DFT results

crystal & space group & theory & cell volume [Å³] & number of formula units Z \\
\hline
MgThSe3 & Cmcm & DFT (r2SCAN) & 490.4 & 4 \\